Computed values

formula & space group & method & ΔH_f [eV per atom] \\
\hline
VAsO5 & P4/nmm & BEEF-vdW & -1.71 \\